Computed values

crystal; space group; system; functional; result
tetragonal barium actinium manganese oxide (BaAcMnO4); I4mm; -; DFT-HSE06; calculated gap of one spin 4.51 eV
orthorhombic antimony dioxide (SbO2); Pnna; conduction electrons; r2SCAN+SOC; "Seebeck coefficient at 900 K (doping 1e+18 per cm³) -657 μV/K; Seebeck coefficient at 900 K (doping 1e+19 per cm³) -459 μV/K; Seebeck coefficient at 900 K (doping 1e+20 per cm³) -264 μV/K; Seebeck coefficient at 900 K (doping 1e+21 per cm³) -93 μV/K"
PbCd(SeO4)2; R-3; -; DFT-r2SCAN; energy of formation -0.98 eV/atom
monoclinic In3SiCN3; Pm; in the unit cell of Ga3SiCN3; RS-DDH; calculated smallest direct gap 3.017 eV